Calculated properties

crystal	symmetry	theory	result
WMo3	R-3m	r²SCAN	W-site Vzz -3.75 ×10²¹ V/m²; ηQ(W) 0.00; Mo-site Vzz -1.56 ×10²¹ V/m²; ηQ(Mo) 0.17; magnitude of e²qQ/h at the Mo site 0.827 MHz; highest pure quadrupole resonance frequency of molybdenum 0.247 MHz
PtLa7Br12	R-3, rhombohedral	r²SCAN+rVV10	average Bader volume of La 23.8 Å³; average Bader volume of Pt 38.3 Å³; average Bader volume of Br 40.3 Å³